Computed values

When ScCu₃Te₄ (P4̄3m) is calculated with r2SCAN+rVV10, the energy above the convex hull is 116 meV atom⁻¹, the E_coh is 3.71 eV atom⁻¹, the density of states at the Fermi level is 0.89 per eV per atom, the Sommerfeld constant without mass enhancement is 16.88 mJ/(mol K²), the volumetric mass density is 6.13 g/cm³ and the ΔEf with SOC is -0.386 eV atom⁻¹.